r2SCAN + spin-orbit coupling gives CrPt6Sn (space group P4/mmm) a spin-only magnetisation of 0.31 T. r2SCAN + spin-orbit coupling predicts that Mn2Co2RhPtAl2 (space group P-4m2) has a spin-only magnetisation of 1.05 T. r2SCAN + spin-orbit coupling predicts that Nb3Fe8Ni (space group R3m) has a spin-only magnetisation of 1.22 T.